First-principles data

TASK run on CuPN2 (I-42d) finished: calculated E_g^dir − E_g (TASK) = 0.23 eV
TASK run on MgZn₄O₅ (Imm2) finished: calculated E_g^dir − E_g (TASK) = 0.00 eV
TASK run on PtSi3P2 (P1) finished: calculated E_g^dir − E_g (TASK) = 0.73 eV
TASK run on NiPtS₂ (Pmna) finished: calculated E_g^dir − E_g (TASK) = 0.00 eV
TASK run on TiSnO₃ (I4/m) finished: calculated E_g^dir − E_g (TASK) = 0.00 eV
TASK run on anti-bixbyite magnesium nitride finished: calculated E_g^dir − E_g (TASK) = 0.00 eV
TASK run on gallium phosphide finished: calculated E_g^dir − E_g (TASK) = 0.81 eV
TASK run on BeS2 (Pa-3) finished: calculated E_g^dir − E_g (TASK) = 0.00 eV